Simulation summary

At the GGA-PBE level, Sn3Se2Te in P-3m1, no. 164 shows a cell volume V (6 atoms) of 175.6 Å³ and a volume per atom of 29.26 Å³.
At the GGA-PBEsol level, zinc-blende gallium(III) phosphide in F-43m, no. 216 shows a cell volume V (Z = 4) of 161.0 Å³.
At the HSE level, Ag3NiIn2 intermetallic in Pm, no. 6 (remark: doubtful: it relaxed to a cell whose proportions differ from the given one's by over 8%) shows a cell volume V of 106.1 Å³ and a number of formula units Z of 1.
According to GGA-PBEsol, ZnSc2CSn in P4/mmm, no. 123 has a cell volume V (Z = 1) of 83.75 Å³.